Simulation summary

cubic TaPb2ScO6 was studied in WC, where its unit cell volume (40 atoms) equals 531.0 Å³ and its volume per atom equals 13.27 Å³.
Within HSE06 hybrid DFT, GaAlBe2Si2P6 (P1) is found to have a unit cell volume (12 atoms) of 212.7 Å³ and a volume per atom of 17.73 Å³.